DFT results

r²SCAN+rVV10 predicts that the random-alloy phase of HfS2.25Se0.75 (space group P21/m, No. 11) has a heat of mixing of 8.1 meV/atom, a regular-solution coefficient of the mixing energy of 0.058 eV per shared site, a crystal density of 6.03 g/cm³ and a deviation from Vegard's law, (V − V_Vegard)/V_Vegard of 0.6 %. r²SCAN+rVV10 gives the random-alloy phase of Hf0.048Pt0.952Se2 (space group P-3m1, No. 164) a heat of mixing of 13.2 meV/atom, a regular-solution coefficient of the mixing energy of 0.872 eV per shared site, a crystal density of 8.95 g/cm³ and a deviation from Vegard's law, (V − V_Vegard)/V_Vegard of 2.0 %. r²SCAN+U gives the random-alloy phase of Sr2V0.25Rh0.75O4 (space group I4/mmm, No. 139) a heat of mixing of -27.8 meV/atom, a regular-solution coefficient of the mixing energy of -1.038 eV per shared site, a crystal density of 5.77 g/cm³ and a deviation from Vegard's law, (V − V_Vegard)/V_Vegard of -0.4 %. r2SCAN gives the random-alloy phase of MnCrB (space group I4/mcm, No. 140) a heat of mixing of 7.6 meV/atom, a regular-solution coefficient of the mixing energy of 0.045 eV per shared site, a crystal density of 6.97 g/cm³ and a deviation from Vegard's law, (V − V_Vegard)/V_Vegard of 1.6 %. r2SCAN predicts that the random-alloy phase of Nb1.5Ta0.5Se3 (space group P21/m, No. 11) has a heat of mixing of -7.3 meV/atom, a regular-solution coefficient of the mixing energy of -0.098 eV per shared site, a crystal density of 7.49 g/cm³ and a deviation from Vegard's law, (V − V_Vegard)/V_Vegard of 0.6 %. r2SCAN gives the random-alloy phase of Ba2Sn0.5Zr0.5O4 (space group I4/mmm, No. 139) a heat of mixing of -3.6 meV/atom, a regular-solution coefficient of the mixing energy of -0.101 eV per shared site, a crystal density of 6.31 g/cm³ and a deviation from Vegard's law, (V − V_Vegard)/V_Vegard of -0.1 %. r2SCAN predicts that a random alloy of Sr0.5Ca0.5WO4 (space group I41/a) has a heat of mixing of 6.3 meV/atom, a regular-solution coefficient of the mixing energy of 0.152 eV per shared site, a crystal density of 6.24 g/cm³ and a deviation from Vegard's law, (V − V_Vegard)/V_Vegard of 0.1 %. r2SCAN gives the random-alloy phase of CuAlSe0.214S1.786 (space group I-42d, No. 122) a heat of mixing of 3.3 meV/atom, a regular-solution coefficient of the mixing energy of 0.069 eV per shared site, a crystal density of 3.66 g/cm³ and a deviation from Vegard's law, (V − V_Vegard)/V_Vegard of 0.0 %. r²SCAN+rVV10 gives a random alloy of Mo0.75Zr0.25S2 (space group R3m) a heat of mixing of 72.3 meV/atom, a regular-solution coefficient of the mixing energy of 1.157 eV per shared site, a net spin magnetization of 0.02 μB per atom, a crystal density of 4.65 g/cm³ and a deviation from Vegard's law, (V − V_Vegard)/V_Vegard of -1.1 %. r²SCAN+U predicts that the random-alloy phase of La0.25Y0.75CoO3 (space group Pnma, No. 62) has a heat of mixing of 30.3 meV/atom, a regular-solution coefficient of the mixing energy of 0.807 eV per shared site, a net spin magnetization of 0.00 μB per atom, a crystal density of 6.12 g/cm³ and a deviation from Vegard's law, (V − V_Vegard)/V_Vegard of 6.1 %. r2SCAN gives the random-alloy phase of Hf0.25Re0.75 (space group P63/mmc, No. 194) (remark: The cell didn't keep the structure that is given, since the atoms of one kind of site moved 0.42 Å together, its atoms lie 0.40 Å (rms) from their sites and it was strained by 11%, so its values are those of a distorted form) a heat of mixing of -24.2 meV/atom, a regular-solution coefficient of the mixing energy of -0.129 eV per shared site, a crystal density of 19.11 g/cm³ and a deviation from Vegard's law, (V − V_Vegard)/V_Vegard of -0.6 %. r2SCAN predicts that the random-alloy phase of Ti3Si0.5As0.5 (space group P42/n, No. 86) has a heat of mixing of -4.6 meV/atom, a regular-solution coefficient of the mixing energy of -0.073 eV per shared site, a crystal density of 4.95 g/cm³ and a deviation from Vegard's law, (V − V_Vegard)/V_Vegard of -0.1 %. r2SCAN gives the random-alloy phase of Co2Fe0.5Mn0.5Al (space group Fm-3m, No. 225) a heat of mixing of -2.8 meV/atom, a regular-solution coefficient of the mixing energy of -0.044 eV per shared site, a net spin magnetization of 1.16 μB per atom, a crystal density of 7.33 g/cm³ and a deviation from Vegard's law, (V − V_Vegard)/V_Vegard of 0.1 %. r2SCAN gives a random alloy of CaMo0.25Se0.75O4 (space group I41/a) a heat of mixing of 0.0 meV/atom, a regular-solution coefficient of the mixing energy of -0.001 eV per shared site, a crystal density of 4.13 g/cm³ and a deviation from Vegard's law, (V − V_Vegard)/V_Vegard of 0.1 %. r2SCAN predicts that the random-alloy phase of NbCr0.5Ni0.5P (space group Pnma, No. 62) has a heat of mixing of 19.1 meV/atom, a regular-solution coefficient of the mixing energy of 0.229 eV per shared site, a net spin magnetization of 0.20 μB per atom, a crystal density of 7.52 g/cm³ and a deviation from Vegard's law, (V − V_Vegard)/V_Vegard of -0.5 %. r2SCAN predicts that the random-alloy phase of BeSe0.508S0.492 (space group F-43m, No. 216) has a heat of mixing of 13.4 meV/atom, a regular-solution coefficient of the mixing energy of 0.107 eV per shared site, a crystal density of 3.41 g/cm³ and a deviation from Vegard's law, (V − V_Vegard)/V_Vegard of 0.0 %. r²SCAN+rVV10 predicts that the random-alloy phase of CdS0.514Te0.486 (space group F-43m, No. 216) has a heat of mixing of 26.2 meV/atom, a regular-solution coefficient of the mixing energy of 0.210 eV per shared site, a crystal density of 5.41 g/cm³ and a deviation from Vegard's law, (V − V_Vegard)/V_Vegard of -0.6 %. r2SCAN predicts that the random-alloy phase of Sn0.375Zr0.625O2 (space group Pbcn, No. 60) has a heat of mixing of 36.9 meV/atom, a regular-solution coefficient of the mixing energy of 0.473 eV per shared site, a crystal density of 6.04 g/cm³ and a deviation from Vegard's law, (V − V_Vegard)/V_Vegard of 3.2 %. r²SCAN+rVV10 gives the random-alloy phase of In0.767Pb0.233Te (space group Fm-3m, No. 225) a heat of mixing of 20.2 meV/atom, a regular-solution coefficient of the mixing energy of 0.226 eV per shared site, a crystal density of 7.13 g/cm³ and a deviation from Vegard's law, (V − V_Vegard)/V_Vegard of 0.2 %. r²SCAN+rVV10 predicts that the random-alloy phase of CdSe0.114Te0.886 (space group F-43m, No. 216) has a heat of mixing of 4.0 meV/atom, a regular-solution coefficient of the mixing energy of 0.078 eV per shared site, a crystal density of 5.75 g/cm³ and a deviation from Vegard's law, (V − V_Vegard)/V_Vegard of -0.2 %. r2SCAN predicts that a random alloy of LuAgAu3 (space group I4/m) has a heat of mixing of -33.6 meV/atom, a regular-solution coefficient of the mixing energy of -0.224 eV per shared site, a crystal density of 15.63 g/cm³ and a deviation from Vegard's law, (V − V_Vegard)/V_Vegard of 0.0 %.